Computed values

Within r2SCAN+U, magnesiochromite (MgCr2O4) is found to have a Debye sound velocity of 4.65 km s⁻¹, a longitudinal sound velocity along the fastest direction of 8.50 km s⁻¹, a minimum acoustic velocity v_min over all propagation directions of 3.48 km s⁻¹, a longitudinal acoustic impedance of the polycrystalline aggregate of 35.7 MRayl and a κ_min (Cahill, 300 K) of 1.43 W m-1 K-1.